Computed values

crystal  symmetry  system  theory  remark  result
Zr6CP2  C2/m  -  DFT (r2SCAN)  -  stiffness coefficient c11 192 GPa; stiffness coefficient c12 98.6 GPa; stiffness coefficient c13 94.4 GPa; stiffness coefficient c22 257 GPa; stiffness coefficient c23 101 GPa; stiffness coefficient c33 242 GPa
wurtz-stannite Cu2CdSiSe4  -  -  DFT (r2SCAN)  -  κ_lat along the a axis at room temperature from the phonon Boltzmann equation in r2SCAN 3.11 W m-1 K-1; lattice contribution to the thermal conductivity along b at room temperature (Boltzmann transport, r2SCAN meta-GGA) 2.21 W m-1 K-1; r2SCAN BTE lattice thermal conductivity along c at room temperature 3.25 W m-1 K-1; phonon MFP at 50% of cumulative κL at room temperature from the Boltzmann transport equation with r2SCAN 140.5 nm; average lattice thermal conductivity κL at room temperature without isotope scattering (Boltzmann transport equation, r2SCAN) 2.88 W m-1 K-1; relative weight of four-phonon processes in the scattering of heat-conducting phonons at room temperature (r2SCAN Boltzmann transport) 14.0 %
Cs2NaLi3As2  #6  -  r²SCAN+rVV10  -  energy spacing of the two uppermost valence bands 0.17 eV
CaV2O6  C2/m  at 300 K  DFT (r2SCAN)  -  κ-weighted median phonon group velocity for transport along the least conductive direction 1.8 km/s; median heat-carrier lifetime in the least thermally conductive direction 2.6 ps
Sr2InBiAs  P21/m  -  r²SCAN+rVV10  -  size of the Bi NMR quadrupolar coupling CQ 825 MHz; highest Bi NQR frequency 133 MHz; electric field gradient Vzz at As 13.3 ×10²¹ V/m²; (Vxx − Vyy)/Vzz at the As site 0.16; size of the As NMR quadrupolar coupling CQ 100 MHz; highest As NQR frequency 50.3 MHz
C15H17NO3  #4  -  hybrid DFT (HSE06)  -  calculated band gap 5.31 eV
Cs3HgH5  #140  -  DFT (r2SCAN)  -  energy above the ground-state hull 0.0 meV atom⁻¹; E_coh 1.80 eV per atom; D_calc 4.50 g/cm3; heat of formation with spin-orbit effects included -0.242 eV per atom
TlGeS2  #62  -  r²SCAN+rVV10  -  stiffness coefficient c11 40.6 GPa; stiffness coefficient c12 10.9 GPa; stiffness coefficient c13 13.1 GPa; stiffness coefficient c22 80.6 GPa; stiffness coefficient c23 9.2 GPa; stiffness coefficient c33 36.1 GPa
GdMgAg2  #225  -  DFT (r2SCAN)  -  shortest Gd–Ag bond length 3.04 Å; shortest Mg–Ag bond length 3.04 Å
As2S3  #2  +1% uniaxial strain along [010]  rev-vdW-DF2  -  conduction-band effective mass 0.64 m₀
SrGa2B2O7  R32  -  DFT (r2SCAN)  -  conduction-band effective mass 0.55 m₀
Ir2CuAl  #99  -  DFT (PBEsol)  -  lowest q = 0 optical phonon frequency ν_opt (minus sign if imaginary) 104.8 cm-1
crystalline NbAlN2 gate on amorphous ZrO2, with 4.5 interfacial O atoms per nm²  -  -  r²SCAN with HSE06 band edges  a learned potential made the glass; doubtful  hole barrier height 3.774 eV
TlGaSSe  #12  -  r²SCAN+rVV10  -  lowest q = 0 optical phonon frequency ν_opt (minus sign if imaginary) 33.57 cm-1
Ni2PdAgIn2  Amm2  -  MACE-MPA-0 (machine-learned potential)  -  lowest q = 0 optical phonon frequency ν_opt (minus sign if imaginary) 22.90 cm-1
film of MgSe2(100) on CaTe(100)  -  -  r²SCAN+rVV10  -  work of interfacial separation 0.76 J m⁻²; shortest film–substrate distance 2.89 Å; interface dipole potential 0.90 eV